Simulation summary

Compound  Space group  Method  Remark  Result
HfPtZn₂  F4̄3m  HSE06 hybrid DFT  -  cell volume V 257.5 Å³; number of atoms in the cell 16
InSe  C2/m  rVV10  doubtful: it relaxed to a cell whose proportions differ from the given one's by over 8%  cell volume V (8 atoms) 223.6 Å³; volume per atom 27.95 Å³
CoPdSi  P4/nmm  MS-PBEl  -  cell volume V (6 atoms) 74.63 Å³
ZrO2  C2/m  DFT (PBEsol)  -  cell volume V 353.2 Å³; number of formula units Z 8